At the r²SCAN+rVV10 level, SnZn4O5 (space group P21) shows a total spin moment of 0.00 μB/formula unit.